DFT results

In vacancy in Zn3In2Se6 (R3) (site 3a at 0 0 0.5) was studied in r2SCAN+rVV10 with HSE06 band edges (remark: further charges may be stable), where its zero-phonon line (ZPL) for electron capture at q = 0 equals 1.37 eV, its reorganisation energy λ for electron capture by a centre of charge 0 equals 0.30 eV, its mean phonon energy ħω for electron capture at q = 0 equals 20 meV, its lower-bound Huang-Rhys factor for capture of an electron by the defect with charge 0 equals 15.3, its classical electron capture barrier for charge state 0 equals 0.95 eV and its peak photon energy emitted if electron capture by the 0 charge state is radiative equals 1.07 eV. The Mo$_\text{Si}$ defect in sinoite (Si$_2$ON$_2$) was studied in DD-RSH-CAM, where its zero-phonon line (ZPL) for electron capture at q = +1 equals 5.14 eV, its reorganisation energy λ for electron capture by a centre of charge +1 equals 1.01 eV, its mean phonon energy ħω for electron capture at q = +1 equals 115 meV, its lower-bound Huang-Rhys factor for capture of an electron by the defect with charge +1 equals 8.8, its classical electron capture barrier for charge state +1 equals 4.24 eV and its peak photon energy emitted if electron capture by the +1 charge state is radiative equals 4.13 eV. Within r2SCAN with HSE06 band edges, the V$_\text{S}$ defect in Al1 As1 S1 Zn1 (R3m) (remark: further charges may be stable) is found to have a zero-phonon line (ZPL) for electron capture at q = +2 of 1.33 eV, a reorganisation energy λ for electron capture by a centre of charge +2 of 0.68 eV, a mean phonon energy ħω for electron capture at q = +2 of 17 meV, a lower-bound Huang-Rhys factor for capture of an electron by the defect with charge +2 of 40.9, a classical electron capture barrier for charge state +2 of 0.15 eV and a peak photon energy emitted if electron capture by the +2 charge state is radiative of 0.65 eV. Within r2SCAN with HSE06 band edges, Nd on Te's site in MgTe2O5 (Pbcn) (remark: further charges may be stable) is found to have a zero-phonon line (ZPL) for electron capture at q = 0 of 2.56 eV, a reorganisation energy λ for electron capture by a centre of charge 0 of 1.33 eV, a mean phonon energy ħω for electron capture at q = 0 of 41 meV, a lower-bound Huang-Rhys factor for capture of an electron by the defect with charge 0 of 32.3, a classical electron capture barrier for charge state 0 of 0.29 eV and a peak photon energy emitted if electron capture by the 0 charge state is radiative of 1.23 eV. The Mg$_\text{As}$ defect in As1 I6 Mg1 Rb1 (P312) was studied in r2SCAN+rVV10 with HSE06 band edges (remark: further charges may be stable), where its zero-phonon line (ZPL) for electron capture at q = 0 equals 1.97 eV, its reorganisation energy λ for electron capture by a centre of charge 0 equals 1.24 eV, its mean phonon energy ħω for electron capture at q = 0 equals 14 meV, its lower-bound Huang-Rhys factor for capture of an electron by the defect with charge 0 equals 86.4, its classical electron capture barrier for charge state 0 equals 0.11 eV and its peak photon energy emitted if electron capture by the 0 charge state is radiative equals 0.73 eV. The Se$_\text{Zn}$ defect in ordered ZnSe$_{0.5}$S$_{0.5}$ (P-4m2) was studied in r2SCAN with HSE06 band edges, where its ZPL energy for hole capture by the -1 charge state equals 2.01 eV, its relaxation energy E$_{rel}$ (hole capture, initial charge -1) equals 1.12 eV, its mean energy of the phonons coupled to hole capture by a centre of charge -1 equals 12 meV, its lower limit on the Huang–Rhys factor for hole capture by a center of charge -1 equals 92.8, its classical activation energy for non-radiative capture of a hole by the defect with charge -1 equals 0.17 eV and its luminescence peak if a centre of charge -1 captures a hole radiatively equals 0.88 eV. The Al$_\text{Zn}$ defect in H4 Rb2 Zn1 (Pnma) was studied in r2SCAN with HSE06 band edges, where its ZPL energy for hole capture by the 0 charge state equals 4.00 eV, its relaxation energy E$_{rel}$ (hole capture, initial charge 0) equals 1.69 eV, its mean energy of the phonons coupled to hole capture by a centre of charge 0 equals 97 meV, its classical activation energy for non-radiative capture of a hole by the defect with charge 0 equals 0.79 eV, its luminescence peak if a centre of charge 0 captures a hole radiatively equals 2.31 eV and its PL FWHM (300 K, hole capture, initial charge 0) equals 0.98 eV. Within r2SCAN with HSE06 band edges, the Ga$_\text{Si}$ defect in Ga4 O8 Si1 (C2/m) (remark: further charges may be stable) is found to have a zero-phonon line (ZPL) for electron capture at q = 0 of 3.33 eV, a reorganisation energy λ for electron capture by a centre of charge 0 of 1.34 eV, a mean phonon energy ħω for electron capture at q = 0 of 68 meV, a lower-bound Huang-Rhys factor for capture of an electron by the defect with charge 0 of 19.7, a classical electron capture barrier for charge state 0 of 0.74 eV and a peak photon energy emitted if electron capture by the 0 charge state is radiative of 2.00 eV. Within HSE06, interstitial Ag in ZnInGaO4 (R3m) is found to have a zero-phonon line (ZPL) for electron capture at q = +2 of 2.42 eV, a reorganisation energy λ for electron capture by a centre of charge +2 of 0.98 eV, a mean phonon energy ħω for electron capture at q = +2 of 59 meV, a lower-bound Huang-Rhys factor for capture of an electron by the defect with charge +2 of 16.6, a classical electron capture barrier for charge state +2 of 0.52 eV and a peak photon energy emitted if electron capture by the +2 charge state is radiative of 1.44 eV. O vacancy in Ba2TiO4 (P21/c) (site 4e at 0.33 0.24 0.81) was studied in r2SCAN with HSE06 band edges (remark: further charges may be stable), where its ZPL energy for hole capture by the +1 charge state equals 3.43 eV, its relaxation energy E$_{rel}$ (hole capture, initial charge +1) equals 1.93 eV, its mean energy of the phonons coupled to hole capture by a centre of charge +1 equals 29 meV, its lower limit on the Huang–Rhys factor for hole capture by a center of charge +1 equals 65.9, its classical activation energy for non-radiative capture of a hole by the defect with charge +1 equals 0.29 eV and its luminescence peak if a centre of charge +1 captures a hole radiatively equals 1.50 eV. Within r2SCAN with HSE06 band edges, the H$_\text{i}$ defect in Na3 O6 Rb2 Re1 (C2/m) (remark: further charges may be stable) is found to have a ZPL energy for hole capture by the 0 charge state of 2.14 eV, a relaxation energy E$_{rel}$ (hole capture, initial charge 0) of 1.01 eV, a mean energy of the phonons coupled to hole capture by a centre of charge 0 of 73 meV, a lower limit on the Huang–Rhys factor for hole capture by a center of charge 0 of 13.9, a classical activation energy for non-radiative capture of a hole by the defect with charge 0 of 0.31 eV and a luminescence peak if a centre of charge 0 captures a hole radiatively of 1.12 eV. Within DD-RSH-CAM, the La$_\text{Ti}$ defect in tetragonal BaTiO$_3$ (P4mm) (remark: further charges may be stable; By its imaginary polar vibration the perfect crystal would distort at 0 K, and these numbers are for the undistorted form) is found to have a zero-phonon line (ZPL) for electron capture at q = 0 of 3.28 eV, a reorganisation energy λ for electron capture by a centre of charge 0 of 1.31 eV, a mean phonon energy ħω for electron capture at q = 0 of 57 meV, a lower-bound Huang-Rhys factor for capture of an electron by the defect with charge 0 of 23.0, a classical electron capture barrier for charge state 0 of 0.74 eV and a peak photon energy emitted if electron capture by the 0 charge state is radiative of 1.97 eV. The F$_\text{O}$ defect in Lu2 O6 W1 (P2$_1$2$_1$2$_1$) (Wyck. 4a, frac. coords. 0.09 0.84 0.03) was studied in r2SCAN with HSE06 band edges (remark: further charges may be stable), where its ZPL energy for hole capture by the 0 charge state equals 4.03 eV, its relaxation energy E$_{rel}$ (hole capture, initial charge 0) equals 0.97 eV, its mean energy of the phonons coupled to hole capture by a centre of charge 0 equals 79 meV, its lower limit on the Huang–Rhys factor for hole capture by a center of charge 0 equals 12.3, its classical activation energy for non-radiative capture of a hole by the defect with charge 0 equals 2.41 eV and its luminescence peak if a centre of charge 0 captures a hole radiatively equals 3.06 eV. The Fe$_\text{Sr}$ defect in N2 Si1 Sr1 (P2$_1$/c) was studied in r2SCAN with HSE06 band edges, where its ZPL energy for hole capture by the -1 charge state equals 2.39 eV, its relaxation energy E$_{rel}$ (hole capture, initial charge -1) equals 0.89 eV, its mean energy of the phonons coupled to hole capture by a centre of charge -1 equals 50 meV, its lower limit on the Huang–Rhys factor for hole capture by a center of charge -1 equals 18.0, its classical activation energy for non-radiative capture of a hole by the defect with charge -1 equals 0.63 eV and its luminescence peak if a centre of charge -1 captures a hole radiatively equals 1.50 eV. The Te$_\text{Bi}$ defect in Bi3 La1 Te6 (P2$_1$/m) (site multiplicity 2, Wyckoff letter e, coordinates 0.96 0.25 0.7) was studied in r2SCAN+rVV10 with HSE06 band edges, where its ZPL energy for hole capture by the 0 charge state equals 0.58 eV, its relaxation energy E$_{rel}$ (hole capture, initial charge 0) equals 0.24 eV, its mean energy of the phonons coupled to hole capture by a centre of charge 0 equals 11 meV, its lower limit on the Huang–Rhys factor for hole capture by a center of charge 0 equals 21.5, its classical activation energy for non-radiative capture of a hole by the defect with charge 0 equals 0.13 eV and its luminescence peak if a centre of charge 0 captures a hole radiatively equals 0.35 eV. The Al$_\text{W}$ defect in 2H-WSe$_2$ (P6$_3$/mmc) was studied in r2SCAN+rVV10 with HSE06 band edges (remark: further charges may be stable), where its zero-phonon line (ZPL) for electron capture at q = 0 equals 0.96 eV, its reorganisation energy λ for electron capture by a centre of charge 0 equals 0.07 eV, its peak photon energy emitted if electron capture by the 0 charge state is radiative equals 0.89 eV and its spectral width of the emission at T = 300 K (e⁻ capture, initial q = 0) equals 0.14 eV. The As$_\text{i}$ defect in monoclinic As$_2$Se$_3$ (P2$_1$/c) was studied in HSE06 (remark: further charges may be stable), where its zero-phonon line (ZPL) for electron capture at q = +2 equals 1.60 eV, its reorganisation energy λ for electron capture by a centre of charge +2 equals 0.56 eV, its peak photon energy emitted if electron capture by the +2 charge state is radiative equals 1.04 eV and its spectral width of the emission at T = 300 K (e⁻ capture, initial q = +2) equals 0.40 eV. Within r2SCAN+rVV10 with HSE06 band edges, the Fe$_\text{Te}$ defect in Bi6 O12 Te1 (R-3) (remark: further charges may be stable) is found to have a zero-phonon line (ZPL) for electron capture at q = -2 of 2.01 eV, a reorganisation energy λ for electron capture by a centre of charge -2 of 0.94 eV, a mean phonon energy ħω for electron capture at q = -2 of 58 meV and a lower-bound Huang-Rhys factor for capture of an electron by the defect with charge -2 of 16.1. Within r2SCAN with HSE06 band edges, vanadium incorporated on the palladium sublattice in Ca2 O4 Pd1 (Pbam) (remark: further charges may be stable) is found to have a ZPL energy for hole capture by the 0 charge state of 1.42 eV, a relaxation energy E$_{rel}$ (hole capture, initial charge 0) of 0.87 eV, a classical activation energy for non-radiative capture of a hole by the defect with charge 0 of 0.08 eV and a luminescence peak if a centre of charge 0 captures a hole radiatively of 0.54 eV. Within r2SCAN with HSE06 band edges, the F$_\text{O}$ defect in Ba3 O9 Te2 (P6$_3$/mmc) (Wyck. 12k, x/a = 0.16, y/b = 0.33, z/c = 0.09) is found to have a ZPL energy for hole capture by the -1 charge state of 2.44 eV, a relaxation energy E$_{rel}$ (hole capture, initial charge -1) of 1.26 eV, a mean energy of the phonons coupled to hole capture by a centre of charge -1 of 38 meV, a lower limit on the Huang–Rhys factor for hole capture by a center of charge -1 of 32.9, a classical activation energy for non-radiative capture of a hole by the defect with charge -1 of 0.27 eV and a luminescence peak if a centre of charge -1 captures a hole radiatively of 1.18 eV. K vacancy in KBOF2 (P21/c) (site 4e at 0.1 0.09 0.43) was studied in r2SCAN with HSE06 band edges (remark: further charges may be stable), where its zero-phonon line (ZPL) for electron capture at q = 0 equals 5.56 eV, its reorganisation energy λ for electron capture by a centre of charge 0 equals 1.85 eV, its mean phonon energy ħω for electron capture at q = 0 equals 106 meV, its classical electron capture barrier for charge state 0 equals 1.87 eV, its peak photon energy emitted if electron capture by the 0 charge state is radiative equals 3.71 eV and its spectral width of the emission at T = 300 K (e⁻ capture, initial q = 0) equals 1.06 eV. Si on Ga's site in Cu2Ga2TeS3 (C2) was studied in r2SCAN with HSE06 band edges (remark: further charges may be stable), where its ZPL energy for hole capture by the -1 charge state equals 1.54 eV, its relaxation energy E$_{rel}$ (hole capture, initial charge -1) equals 0.43 eV, its mean energy of the phonons coupled to hole capture by a centre of charge -1 equals 23 meV, its lower limit on the Huang–Rhys factor for hole capture by a center of charge -1 equals 18.7, its classical activation energy for non-radiative capture of a hole by the defect with charge -1 equals 0.73 eV and its luminescence peak if a centre of charge -1 captures a hole radiatively equals 1.12 eV. Within r2SCAN with HSE06 band edges, the O$_\text{i}$ defect in O8 Sr6 Zr1 (Fm-3m) is found to have a ZPL energy for hole capture by the -1 charge state of 2.96 eV and a relaxation energy E$_{rel}$ (hole capture, initial charge -1) of 2.51 eV. A vanadium-on-iridium antisite in Ir1 O9 V3 (C2/c) was studied in r2SCAN with HSE06 band edges (remark: further charges may be stable), where its zero-phonon line (ZPL) for electron capture at q = +1 equals 0.98 eV, its reorganisation energy λ for electron capture by a centre of charge +1 equals 0.20 eV, its mean phonon energy ħω for electron capture at q = +1 equals 77 meV, its lower-bound Huang-Rhys factor for capture of an electron by the defect with charge +1 equals 2.5, its classical electron capture barrier for charge state +1 equals 0.79 eV and its peak photon energy emitted if electron capture by the +1 charge state is radiative equals 0.78 eV.